Calculations on a neutral H interstitial in Ag2Te2Se [P-1, triclinic] (30-atom supercell, referenced to the pure elements) with PBEsol yield a formation energy E_f of 0.4 eV. With r²SCAN + spin-orbit coupling, we obtain for SrCa2SbN [P4/mmm, tetragonal] (remark: The undoped crystal's own electrons and holes change the coefficient by 10 μV/K or more up to 10¹⁸ per cm³ at 600 K and up to 10¹⁹ at 900 K, and the second set's often at heavier doping and lower temperature too. Those values hang on the gap, and on giving electrons and holes the same relaxation time. r2SCAN usually makes a gap too narrow. HSE06 gives these bands a gap of 0.87 eV) a Seebeck coefficient α at 300 K without doping of -38 μV/K, a Seebeck coefficient α at 600 K without doping of -55 μV/K and a Seebeck coefficient α at 900 K without doping of -59 μV/K. Calculations on Lu7SbSe7 [F-43m] with r2SCAN yield a magnetization M of 0.0 μB/atom. Calculations on a cubic TaIr3(110)/tetragonal zinc silicon arsenide (110) stack with r²SCAN+rVV10 (remark: this method failed a lab check: work of separation) yield a work per unit area to separate the interface into two free surfaces of 3.67 J/m^2. Calculations on a vacant W site in Sr3WN4 [Pmn21, orthorhombic] with r²SCAN with HSE06 band edges yield a charge-state transition level (0/-1) referenced to the VBM of 2.38 eV and a charge-state transition level (0/-1) under the CBM of 0.74 eV. With r²SCAN+rVV10, we obtain for chromium(110) on a boron oxide (01−11) substrate an interfacial separation of 1.71 Å. Calculations on Y2NiP [Amm2, orthorhombic] with r2SCAN yield a maximum ρλ over the transport axes of 38.7 ×10⁻¹⁶ Ω m² and a spin polarization P of the electric current of 7 %. Calculations on a F atom occupying an O lattice site in BaY2O4 [Pnma, orthorhombic] (Wyckoff 4c, x = 0.38, y = 0.25, z = 0.52, in the chemical potential limit that most favors the defect) with r²SCAN with HSE06 band edges yield a formation energy (charge +1, Fermi level at VBM) of -3.52 eV and a formation energy (charge 0, Fermi level at VBM) of 1.29 eV. With CAM-B3LYP, we obtain for In3Ga5P2As6 [R3m, rhombohedral] (under biaxial strain of -0.8% in the (0001) plane) a calculated band gap of 3.0 eV. With r2SCAN, we obtain for Ti4NiGe3 [I4/mcm, tetragonal] a mean Bader charge on titanium atoms of 1.14 e, a mean Bader charge on nickel atoms of -0.29 e and a mean Bader charge on germanium atoms of -1.43 e. Calculations on Sr2PdAgN [P4/mmm, tetragonal] with r2SCAN yield a C11 of 105 GPa, a C12 of 20.4 GPa, a C13 of 43.2 GPa, a C33 of 160 GPa, a C44 of 23.8 GPa and a C66 of 23.5 GPa. With r2SCAN, we obtain for Sr3HgIn [Cmcm, orthorhombic] a reflectivity (450 nm) of 56 %, a reflectivity (550 nm) of 58 %, a reflectivity (633 nm) of 66 % and a reflectivity (650 nm) of 66 %. With r2SCAN, we obtain for LiMoO2(PO4) [P21/c, monoclinic] an electric field gradient Vzz at Li of -0.115 ×10²¹ V/m², a quadrupole asymmetry parameter for lithium of 0.51, a magnitude of e²qQ/h at the Li site of 0.111 MHz, a highest nuclear quadrupole resonance frequency of lithium of 0.058 MHz, an electric field gradient Vzz at Mo of -9.11 ×10²¹ V/m² and a quadrupole asymmetry parameter for molybdenum of 0.95. Calculations on AuInTe2 [I-42m, tetragonal] with r²SCAN+rVV10 yield a centroid of the Au-projected phonon DOS of 74 cm^-1, a centroid of the In-projected phonon DOS of 108 cm^-1 and a centroid of the Te-projected phonon DOS of 110 cm^-1. With DSH, we obtain for GaCl3 [P-1, triclinic] (at 2 GPa) a calculated band gap of 6.8 eV. Calculations on wurtzite GaN (+6.75% shear deformation between [11-20] and [1-100]) with r2SCAN yield a mean nearest-neighbour distance of 1.935 Å, a minimum distance from Ga to its nearest neighbors of 1.935 Å and a maximum distance from Ga to its first-shell neighbors of 1.960 Å.